Q: What does r2SCAN+rVV10 give for trigonal AgCl6K2Rh (P-3m1)?
A: The in-plane (ab) hole effective mass is 4.9 m_0 and the hole effective mass along c is 1.7 m_0.

Q: What does r²SCAN give for triclinic H2InO6Pu (P-1)?
A: The m*h (7° off [01−1]) is 1.7 m_0, the mh* (14° from a) is 4.3 m_0 and the m*h (17° off [011]) is 5.0 m_0.

Q: What does r²SCAN give for triclinic AgCuNp2O8 (P-1)?
A: The effective hole mass at 22 degrees from the direction perpendicular to the a–c plane is 4.2 m_0 and the mh* (22° from a) is 17 m_0.

Task: estimate the r²SCAN result for Cs4Mo5O15(P2O7) (C2221).
Answer: effective hole mass parallel to a 29 m_0

Q: What does r2SCAN+U give for CoV2O6·2H2O (Pnma)?
A: The effective hole mass parallel to a is 31 m_0.

Q: What does r²SCAN give for monoclinic Ag2SbSe4Y (P2/m)?
A: The hole effective mass at 19 degrees from the crystallographic c direction is 0.089 m_0, the hole eff. mass (19° from bc-plane normal) is 0.51 m_0 and the effective mass of holes in the b direction is 0.67 m_0.

Q: What does r2SCAN+rVV10 give for orthorhombic As2K2Pd (Cmcm)?
A: The hole effective mass along c is 0.30 m_0, the effective mass of holes in the b direction is 13 m_0 and the effective hole mass parallel to a is 25 m_0.

Q: What does r²SCAN give for tetragonal BeH4O4Sr (I41/acd)?
A: The in-plane (ab) hole effective mass is 9.1 m_0 and the hole effective mass along c is 1.4 m_0.

Q: What does r2SCAN+U give for orthorhombic Ba2Cr3La3O15Ti2 (Cmmm)?
A: The hole effective mass along c is 3.3 m_0 and the effective hole mass parallel to a is 5.6 m_0.

Q: What does r2SCAN+rVV10 give for monoclinic Dy2K2PaS6 (C2/m)?
A: The mh* (4° from a) is 26 m_0 and the effective mass of holes in the b direction is 44 m_0.

Q: What does r²SCAN give for tetragonal Cu2CmO4 (I41/a)?
A: The in-plane (ab) hole effective mass is 12 m_0 and the hole effective mass along c is 4.7 m_0.

Task: estimate the r²SCAN result for monoclinic PaS6Tl3V2 (C2/m).
Answer: hole effective mass at 5 degrees from the crystallographic c direction 3.0 m_0, hole eff. mass (5° from bc-plane normal) 11 m_0 and effective mass of holes in the b direction 17 m_0

Q: What does r2SCAN+rVV10 give for orthorhombic C8H4BrNO3 (Pna21)?
A: The hole effective mass along c is 3.6 m_0.

Task: estimate the r2SCAN+U result for monoclinic Eu2NbO6V (P21/c).
Answer: hole eff. mass (17° from bc-plane normal) 32 m_0 and hole effective mass at 17 degrees from the crystallographic c direction 36 m_0

Task: estimate the r²SCAN result for monoclinic B3KO9Zn4 (P2/c).
Answer: hole eff. mass (2° from bc-plane normal) 2.3 m_0, effective mass of holes in the b direction 3.9 m_0 and hole effective mass at 2 degrees from the crystallographic c direction 19 m_0

Q: What does r²SCAN give for tetragonal Al2Se4Zn (I-42m)?
A: The in-plane (ab) hole effective mass is 0.65 m_0 and the hole effective mass along c is 1.3 m_0.

Q: What does r²SCAN give for orthorhombic BaNa2OS (Cmcm)?
A: The effective hole mass parallel to a is 0.45 m_0 and the hole effective mass along c is 5.0 m_0.

Task: estimate the r²SCAN result for orthorhombic AcCa2N4Nb (Pmn21).
Answer: effective hole mass parallel to a 0.86 m_0, hole effective mass along c 2.9 m_0 and effective mass of holes in the b direction 6.7 m_0

Task: estimate the r²SCAN result for ZnIrTaO6 (P42nm).
Answer: in-plane (ab) hole effective mass 7.9 m_0 and hole effective mass along c 1.6 m_0

Q: What does r2SCAN+rVV10 give for orthorhombic CsHgTe (Immm)?
A: The hole effective mass along c is 0.15 m_0, the effective hole mass parallel to a is 0.92 m_0 and the effective mass of holes in the b direction is 13 m_0.

Task: estimate the r2SCAN+U+rVV10 result for monoclinic NiO4S (P21/m).
Answer: effective mass of holes in the b direction 3.2 m_0, m*h (7° off [10−1]) 3.9 m_0 and m*h (5° off [101]) 10 m_0

Q: What does r2SCAN+rVV10 give for monoclinic C6H6N4S4 (C2/c)?
A: The effective mass of holes at 2° to the ab-plane normal is 4.5 m_0, the effective mass of holes in the b direction is 11 m_0 and the mh* (2° from a) is 44 m_0.

Task: estimate the r²SCAN result for monoclinic As2K2O6Pu (C2/m).
Answer: effective mass of holes in the b direction 1.0 m_0 and hole eff. mass (4° from bc-plane normal) 17 m_0

Q: What does r2SCAN+rVV10 give for orthorhombic AgBaGdSeTe2 (Cmcm)?
A: The effective hole mass parallel to a is 0.32 m_0, the effective mass of holes in the b direction is 0.64 m_0 and the hole effective mass along c is 1.4 m_0.

Task: estimate the r²SCAN result for triclinic CuSO4·H2O (P-1).
Answer: m*h (14° off [101]) 12 m_0, effective hole mass at 23 degrees from the direction perpendicular to the a–c plane 35 m_0 and m*h (23° off [1−1−1]) 43 m_0

Task: estimate the r²SCAN result for trigonal AlCsFeH6 (P312).
Answer: in-plane (ab) hole effective mass 8.4 m_0 and hole effective mass along c 16 m_0

Task: estimate the r²SCAN result for Ca2GeS3 (Immm).
Answer: effective mass of holes in the b direction 0.17 m_0, effective hole mass parallel to a 3.4 m_0 and hole effective mass along c 4.2 m_0

Q: What does r2SCAN+rVV10 give for triclinic As2F12Zn (P-1)?
A: The m*h (15° off [11−1]) is 5.3 m_0, the m*h (11° off [011]) is 9.5 m_0 and the hole eff. mass (20° from bc-plane normal) is 17 m_0.

Q: What does r2SCAN+rVV10 give for orthorhombic KP3Rb (Fmmm)?
A: The effective mass of holes in the b direction is 0.49 m_0, the effective hole mass parallel to a is 0.78 m_0 and the hole effective mass along c is 1.5 m_0.

Q: What does r2SCAN+U give for Cu2Co3O8 (P-1)?
A: The effective hole mass at 20 degrees from the direction perpendicular to the a–c plane is 0.72 m_0, the mh* (4° from a) is 5.2 m_0 and the mh* (⊥ ab plane) is 28 m_0.

Task: estimate the r2SCAN+rVV10 result for monoclinic FeKSSe (C2).
Answer: hole effective mass at 13 degrees from the crystallographic c direction 0.70 m_0, effective mass of holes in the b direction 1.2 m_0 and hole eff. mass (13° from bc-plane normal) 4.8 m_0

Task: estimate the r²SCAN result for rhombohedral AgGaO2 (R3m).
Answer: in-plane (ab) hole effective mass 2.4 m_0 and hole effective mass along c 1.1 m_0